Calculated properties

Calculations on CsCl-type TmIr with DFT (r2SCAN) yield a volumetric mass density of 15.87 g cm⁻³ and a density of states at the Fermi energy of 0.25 per eV per atom.
With hybrid DFT (HSE06), we obtain for NaHoF4 (space group P3) a volumetric mass density of 6.09 g cm⁻³ and an E<sub>hull</sub> (compound itself excluded from the hull) of -37 meV/atom.
With DFT (r2SCAN), we obtain for MgPtAl (space group Pnma) a volumetric mass density of 8.16 g cm⁻³, an E<sub>hull</sub> (compound itself excluded from the hull) of -16 meV/atom, a cohesion energy of 4.58 eV per atom and a density of states at the Fermi energy of 0.30 per eV per atom.
Calculations on trigonal Tl<sub>2</sub>SnF<sub>6</sub> (space group #164) with r2SCAN+rVV10 yield a volumetric mass density of 7.27 g cm⁻³, an E<sub>hull</sub> (compound itself excluded from the hull) of -67 meV/atom and a cohesion energy of 3.99 eV per atom.
Calculations on Ca3AlN3 (space group C2/m) with DFT-PBE yield a volumetric mass density of 3.04 g cm⁻³, an E<sub>hull</sub> (compound itself excluded from the hull) of 35 meV/atom and a cohesion energy of 4.53 eV per atom. Experimentally, Ca3AlN3 (monoclinic, P21/c) has a density of 2.993 g/cm³ (single crystal, calculated from X-ray cell).
With r2SCAN+U, we obtain for triclinic NiNbF<sub>6</sub> (space group #2) a volumetric mass density of 4.15 g cm⁻³.
With DFT (r2SCAN), we obtain for RbGeCl3 (space group R3m) a volumetric mass density of 2.75 g cm⁻³, an E<sub>hull</sub> (compound itself excluded from the hull) of 35 meV/atom and a cohesion energy of 3.18 eV per atom.
With rev-vdW-DF2, we obtain for MgTiN2 (space group R-3m) a volumetric mass density of 4.25 g cm⁻³ and an E<sub>hull</sub> (compound itself excluded from the hull) of -98 meV/atom.